Simulation summary

Task: estimate the r²SCAN+rVV10 result for NbCsSe3 (P6_3mc).
Answer: density 5.07 g/cm³, energy above competing phases 17 meV/atom and cohesive energy 4.29 eV/atom

Task: estimate the PBEsol+U+V (U and V by linear response) result for Li2MnSiO4 (Pmn21) (element: Mn).
Answer: band gap by PBEsol+U+V 3.99 eV

Task: estimate the r²SCAN result for MoVTiScC4 (P3m1).
Answer: bulk modulus 268 GPa

Task: estimate the WC result for Co6WTi (P-6m2).
Answer: density of states within about 0.2 eV of the Fermi level 0.913 states/eV per atom

Q: What does PBEsol give for RbHTe (R3m)?
A: The density is 3.57 g/cm³.

Q: What does PBE+D3(BJ) give for a 2D sheet of As2S3 (arsenic(III) sulfide) (P-1) (thickness 1 layer)?
A: The cleavage energy is 0.32 J/m2.

Task: estimate the r²SCAN+rVV10 result for CdCs2IBr3 (I4mm).
Answer: density 4.45 g/cm³, energy above competing phases 6 meV/atom and cohesive energy 2.84 eV/atom

Task: estimate the RPBE harmonic vibrations result for the Rh/Co/Ru(0001) slab at T = 190 °C with an applied strain of −0.2%.
Answer: C-O stretch of atop CO 2020 cm⁻¹

Q: What does r²SCAN+rVV10 give for Eu4As2O (I4/mmm)?
A: The formation energy is -1.90 eV/atom.

Task: estimate the r²SCAN+rVV10 result for Ge3Ir2Se3 (R-3).
Answer: density 8.79 g/cm³, energy above competing phases 70 meV/atom and cohesive energy 4.88 eV/atom
As measured, IrGe1.5Se1.5 (alloy, skutterudite-type, ordered anions, R-3) has a density of 8.89 g/cm³ (298 K, X-ray density).

Q: What does HSE06 give for LuTeCl (Pmmn)?
A: The theoretical least direct gap is 2.07 eV.

Task: estimate the LDA result for GaNi2Zr (Fm-3m) (lattice parameters set to TiNi2Ga values).
Answer: magnetic moment 0.00 μB/atom

Task: estimate the r²SCAN result for HfTi2ZrN4 (P4mm).
Answer: formation energy -1.89 eV/atom

Q: What does r²SCAN give for Cu2KS2 (P-3m1)?
A: The lowest plasma frequency of any direction is 1.07 eV, the highest plasma frequency of any direction is 2.97 eV, the root-mean-square Fermi velocity is 2.54 10⁵ m/s, the resistivity times mean free path is 20.8 10⁻¹⁶ Ω m², the resistivity times mean free path, along the best axis is 14.9 10⁻¹⁶ Ω m² and the resistivity times mean free path, along the worst axis is 96.9 10⁻¹⁶ Ω m².

Task: estimate the r²SCAN+rVV10 result for Cs2NaSbS4 (I-42m).
Answer: static dielectric constant 6.7

Q: What does r²SCAN give for UEu2LaN4 (Fmm2)?
A: The density is 9.22 g/cm³, the cohesive energy is 5.60 eV/atom and the states at Fermi level is 0.57 per eV per atom.